Simulation summary

Cs2RbVOF5 [I4mm] / r2SCAN+U / other spins edge below the valence band top: 2.44 eV / other spins edge above the conduction band bottom: 0.77 eV